First-principles data

DFT-r2SCAN predicts that WNi₄Pd₃ (I4/mmm) has an unscreened Drude plasma energy of 3.64 eV, a lowest of the three principal unscreened plasma energies of 3.20 eV, a localized surface plasmon resonance quality factor −ε1/ε2 at 633 nm of 0.25, a solar absorptance of an opaque sample of 30 %, a luminous transmittance of a 10 nm thick film of 13 % and a spectral width of the hyperbolic regime of 0.00 eV.
DFT-r2SCAN gives Ca₂Au₆In (P3̄m1) an unscreened Drude plasma energy of 5.04 eV, a lowest of the three principal unscreened plasma energies of 3.61 eV, a lowest-energy plasmon of 9.34 eV, a localized surface plasmon resonance quality factor −ε1/ε2 at 633 nm of 1.1, a solar absorptance of an opaque sample of 27 % and a luminous transmittance of a 10 nm thick film of 32 %.
DFT-r2SCAN gives Ti₂CuZn₅ (I4/mmm) an unscreened Drude plasma energy of 5.78 eV, a lowest of the three principal unscreened plasma energies of 5.26 eV, a lowest-energy plasmon of 14.63 eV, a solar absorptance of an opaque sample of 42 %, a luminous transmittance of a 10 nm thick film of 22 % and a spectral width of the hyperbolic regime of 0.00 eV.
DFT-r2SCAN predicts that La₄RhPt₂ (C2/m) has an unscreened Drude plasma energy of 3.17 eV, a lowest of the three principal unscreened plasma energies of 3.05 eV, a lowest-energy plasmon of 11.24 eV, a solar absorptance of an opaque sample of 47 %, a luminous transmittance of a 10 nm thick film of 32 % and a spectral width of the hyperbolic regime of 0.00 eV.